Calculated properties

| Formula | Space group | Method | Result |
|---|---|---|---|
| fluorite-type cobalt disilicide | - | TPSS | unit cell volume 150.4 Å³; number of formula units Z 4 |
| SbTeI | C2/m | DFT (r2SCAN) | unit cell volume 453.6 Å³; number of atoms in the cell 12; volume per atom 37.80 Å³ |
| monoclinic InAl₇N₈ | Cm, #8 | PET-OMAD-S (machine-learned potential) | unit cell volume 353.6 Å³; number of formula units Z 2; volume per atom 11.05 Å³ |
| tetragonal TaAgZnIn | P4mm, #99 | hybrid DFT (HSE06) | unit cell volume 70.55 Å³; number of atoms in the cell 4 |
| rhombohedral LaB₃C₃ | R3m, #160 | DFT (PBEsol) | unit cell volume (hexagonal axes) 205.9 Å³; number of formula units Z 3; volume per atom 9.807 Å³ |
| tetragonal Rb₂LiTeH | P4/mmm, #123 | DFT (PBEsol) | unit cell volume 145.1 Å³; number of atoms in the cell 5; volume per atom 29.01 Å³ |
| Ca2LaS3 | P-3m1 | r²SCAN+SOC | unit cell volume (Z = 1) 143.4 Å³ |
| monoclinic Sc₄SSeTe₄ | Cm, #8 | r²SCAN+D3(BJ) | unit cell volume (20 atoms) 549.9 Å³ |
| delta-yttrium(II) hydride | - | hybrid DFT (HSE06) | unit cell volume (12 atoms) 139.8 Å³ |
| monoclinic ScSb₂Se₄Br | C2/m, #12 | DFT (PBEsol) | unit cell volume (16 atoms) 409.7 Å³ |
| tetragonal Ca₃Sc₂O₇ | I4/mmm, #139 | r²SCAN+rVV10 | unit cell volume (Z = 2) 322.3 Å³ |
| beta-quartz germanium(IV) oxide | - | SevenNet-0+D3(BJ) (machine-learned potential) | unit cell volume 148.8 Å³; number of atoms in the cell 9 |
| orthorhombic Ta₃VIr₂Co₄ | Amm2, #38 | DFT (PBEsol) | unit cell volume (20 atoms) 265.1 Å³ |
| trigonal Cd₃HgSSe₃ | P3m1, #156 | PET-MAD-S 1.6 (machine-learned potential) | unit cell volume 225.4 Å³; number of formula units Z 1; volume per atom 28.17 Å³ |
| LaNi2B2 | C2/c | MACE-MPA-0 (machine-learned potential) | unit cell volume 262.2 Å³; number of atoms in the cell 20; volume per atom 13.11 Å³ |
| tetragonal TaNbWMo | P4mm, #99 | WC | unit cell volume (4 atoms) 65.97 Å³ |
| Gd2ScGaO6 | P21/c | hybrid DFT (HSE06) | unit cell volume 236.8 Å³; number of formula units Z 2 |
| WAlGe | C2/c | DFT (r2SCAN) | unit cell volume 179.9 Å³; number of formula units Z 4 |
| orthorhombic SnSiO₄ | Cmmm, #65 | DFT (PBEsol) | unit cell volume 119.4 Å³; number of formula units Z 2 |
| hexagonal Y₂SnC | P6₃/mmc, #194 | HISS | unit cell volume 178.3 Å³; number of formula units Z 2; volume per atom 22.29 Å³ |
| TiRuRhZn | F-43m | DFT (PBEsol) | unit cell volume 218.1 Å³; number of formula units Z 4; volume per atom 13.63 Å³ |
| In3Te | Imm2 | DFT-LDA | unit cell volume (Z = 2) 220.4 Å³ |
| hexagonal TiSiC₂ | P6₃mc, #186 | DFT (PBEsol) | unit cell volume (8 atoms) 92.73 Å³ |
| monoclinic AgAs₃O₆ | P2/m, #10 | DFT (PBEsol) | unit cell volume 131.9 Å³; number of formula units Z 1 |
| RhF6 | R-3 | DFT (r2SCAN) | unit cell volume (hexagonal axes) 292.1 Å³; number of atoms in the cell 21; volume per atom 13.91 Å³ |
| rhombohedral Li₃MoO₃F₃ | R3, #146 | DFT (PBEsol) | unit cell volume (hexagonal axes) 305.4 Å³; number of atoms in the cell 30 |
| KNi4H2Se2 | Cmmm | DFT (PBE) | unit cell volume 252.5 Å³; number of formula units Z 2; volume per atom 14.03 Å³ |
| orthorhombic zirconium disilicide (ZrSi₂) | Fddd, #70 | CHGNet 0.3.0 (machine-learned potential) | unit cell volume 403.4 Å³; number of formula units Z 8 |
| ScNbAl4 | F-43m | MS1 | unit cell volume 404.7 Å³; number of formula units Z 4 |
| cubic Zn₃Ga₁₀Ge₃P₁₆ | P4̄3n, #218 | DFT (r2SCAN) | unit cell volume 1288 Å³; number of atoms in the cell 64 |
| tetragonal Rb₂ZnGeSe₄ | P4/nbm, #125 | DFT (r2SCAN) | unit cell volume (Z = 2) 456.5 Å³; volume per atom 28.53 Å³ |
| orthorhombic Ag₂CdVS₂Te₂ | Fmm2, #42 | PET-OMat-S (machine-learned potential) | unit cell volume (32 atoms) 876.5 Å³ |